r²SCAN run on CaAlAsO (P63mc, #186), at 600 K finished: median free path of the heat carriers = 15 nm, thermal-conductivity-weighted median phonon group velocity = 3.0 km s⁻¹, median lifetime of the phonons responsible for heat conduction = 4.6 ps
r2SCAN+rVV10 run on HfP2Se6 (R3, #146), at 300 K finished: median free path of the heat carriers = 46 nm, thermal-conductivity-weighted median phonon group velocity = 1.8 km s⁻¹, median lifetime of the phonons responsible for heat conduction = 25 ps
r²SCAN run on wurtzite BeO, at 600 K finished: median free path of the heat carriers = 31 nm, thermal-conductivity-weighted median phonon group velocity = 6.5 km s⁻¹, median lifetime of the phonons responsible for heat conduction = 4.7 ps
r²SCAN run on Zn2GeAs4 (Pnma, #62), at 600 K finished: median free path of the heat carriers = 44 nm, thermal-conductivity-weighted median phonon group velocity = 2.2 km s⁻¹, median lifetime of the phonons responsible for heat conduction = 19 ps
r²SCAN run on Sr2ZnGe2O7 (P-421m), at 300 K finished: median free path of the heat carriers = 14 nm, thermal-conductivity-weighted median phonon group velocity = 2.6 km s⁻¹, median lifetime of the phonons responsible for heat conduction = 3.5 ps
r²SCAN run on In7GaO12 (C2/c), at 300 K finished: median free path of the heat carriers = 95 nm, thermal-conductivity-weighted median phonon group velocity = 3.0 km s⁻¹, median lifetime of the phonons responsible for heat conduction = 25 ps
r²SCAN run on Ga(IO3)3 (P63, #173), at 300 K finished: median free path of the heat carriers = 24 nm, thermal-conductivity-weighted median phonon group velocity = 1.9 km s⁻¹, median lifetime of the phonons responsible for heat conduction = 10 ps
r2SCAN+rVV10 run on ZnAl4S7 (Pmn21), at 600 K finished: median free path of the heat carriers = 28 nm, thermal-conductivity-weighted median phonon group velocity = 2.5 km s⁻¹, median lifetime of the phonons responsible for heat conduction = 8.7 ps
r²SCAN run on MnInHfS3 (Cmcm), at 300 K finished: median free path of the heat carriers = 2.8 nm, thermal-conductivity-weighted median phonon group velocity = 1.6 km s⁻¹, median lifetime of the phonons responsible for heat conduction = 1.9 ps
r2SCAN+U run on Sr2FePdO6 (R-3, #148), at 300 K (remark: These force constants put the top of the spectrum at 605 cm⁻¹, where frozen waves give 657, so the fit is doubtful) finished: median free path of the heat carriers = 1.6 nm, thermal-conductivity-weighted median phonon group velocity = 2.2 km s⁻¹, median lifetime of the phonons responsible for heat conduction = 0.73 ps
r2SCAN+rVV10 run on CaHI (P4/nmm), at 600 K finished: median free path of the heat carriers = 17 nm, thermal-conductivity-weighted median phonon group velocity = 2.1 km s⁻¹, median lifetime of the phonons responsible for heat conduction = 7.1 ps
r²SCAN run on SrAl2As2O7 (R32, #155), at 600 K finished: median free path of the heat carriers = 9.1 nm, thermal-conductivity-weighted median phonon group velocity = 2.7 km s⁻¹, median lifetime of the phonons responsible for heat conduction = 2.9 ps
r2SCAN+U run on clinopyroxene SrMnGe2O6, at 300 K finished: median free path of the heat carriers = 32 nm, thermal-conductivity-weighted median phonon group velocity = 2.9 km s⁻¹, median lifetime of the phonons responsible for heat conduction = 11 ps
r²SCAN run on RbLuO2 (R-3m), at 600 K finished: median free path of the heat carriers = 9.3 nm, thermal-conductivity-weighted median phonon group velocity = 2.5 km s⁻¹, median lifetime of the phonons responsible for heat conduction = 3.8 ps
r²SCAN run on Cu2FeSn3S8 (R-3m, #166), at 300 K finished: median free path of the heat carriers = 59 nm, thermal-conductivity-weighted median phonon group velocity = 2.6 km s⁻¹, median lifetime of the phonons responsible for heat conduction = 20 ps
r2SCAN+U run on BaSrMnO4 (I4mm, #107), at 600 K finished: median free path of the heat carriers = 17 nm, thermal-conductivity-weighted median phonon group velocity = 3.0 km s⁻¹, median lifetime of the phonons responsible for heat conduction = 4.4 ps